Simulation summary

r²SCAN+rVV10 with HSE06 band edges run on Ga4HgSb4Te in R3m, Mg_Ga defect, lattice site 3a (0 0 0.2), growth environment most favourable for its incorporation finished: energy of defect formation with the Fermi level at the gap centre = 1.17 eV
r²SCAN with HSE06 band edges run on AgCuGa2O4 (silver copper gallium oxide) in P-6m2, Ga_Cu defect, defect formation energy minimized over growth conditions (remark: further charges may be stable) finished: energy of defect formation with the Fermi level at the gap centre = 2.82 eV